DFT results

Q: What does r2SCAN+rVV10 give for potassium hexabromoplatinate (space group P2_1/c)?
A: The density is 4.71 g/cm³, the energy above competing phases is -93 meV/atom and the cohesive energy is 3.02 eV/atom.
Experiment gives K2PtBr6 (Fm-3m) a density of 4.66 g/cm³.

Q: What does DFT (PBEsol) give for CdHgS2 (space group Pmc2_1) (periodic 1/1 multilayer)?
A: The volume is 25.1 Å³ per atom.

Q: What does r2SCAN+U give for CoKO2 (space group P4/nmm)?
A: The density is 3.78 g/cm³ and the energy above competing phases is -45 meV/atom.
Measurements on it find a density of 3.65 g/cm³ (tetragonal, powder, directly measured, not X-ray density).

Q: What does r2SCAN meta-GGA give for CsS3Th2 (space group P-3m1)?
A: The formation energy is -2.01 eV per atom.

Q: What does r2SCAN meta-GGA give for HfO6SnSr2 (space group P2_1/c)?
A: The volume is 13.5 Å³ per atom.

Q: What does r2SCAN meta-GGA give for IRu2Y2 (space group P-6m2) (remark: the magnetic order is undecided)?
A: The magnetic moment is 0.22 μB per atom.

Task: estimate the DFT (PBE) result for CuO3V (space group Im-3).
Answer: magnetic moment 0.00 μB per atom

Task: estimate the r2SCAN+rVV10 result for mercury(II) bromide iodide (space group Cmc2_1).
Answer: density 6.32 g/cm³, energy above competing phases 6 meV/atom and cohesive energy 1.66 eV/atom

Task: estimate the r2SCAN+rVV10 result for Br2F2Th (space group Cmcm).
Answer: bulk modulus 37 GPa

Q: What does HSE06 hybrid DFT give for Bi2O7Pb4 (space group Fmm2)?
A: The calculated least direct gap is 2.90 eV.

Task: estimate the DFT (PBEsol) result for B2HfTi (space group P4/mmm).
Answer: phonon-limited resistivity at 300 K 10.4 μΩ cm

Q: What does DFT (PBE) give for In2Li3 (space group R-3m)?
A: The density of states within about 0.2 eV of the Fermi level is 0.216 states/eV per atom, the Drude plasma energy (mean over directions) is 5.351 eV, the Drude plasma energy (in the basal plane) is 5.702 eV, the Drude plasma energy (along c) is 4.568 eV, the resistivity times mean free path, ρλ (mean over directions) is 17.14 10⁻¹⁶ Ω m² and the resistivity times mean free path, ρλ (in the basal plane) is 15.29 10⁻¹⁶ Ω m².

Task: estimate the r2SCAN+rVV10 result for Li2CdBr4 (space group I-42m).
Answer: volume 28.0 Å³ per atom

Task: estimate the a learned potential, Reuss's bound at 300 K, on a structure that the potential relaxed and DFT didn't result for InLiSc2 (space group Fm-3m).
Answer: Reuss bulk modulus at 300 K by a learned potential 58.6 GPa

Task: estimate the r2SCAN meta-GGA result for SrTh2N2F4 (space group P-3m1).
Answer: electronic permittivity 3.87, lowest optical vibration at Γ 74 cm⁻¹, highest vibration at Γ, with the longitudinal shift 637 cm⁻¹ and total width of the hyperbolic ranges 333 cm⁻¹

Q: What does DFT (PBE) give for perovskite KMgF3 (space group Pm-3m)?
A: The calculated band gap is 6.94 eV.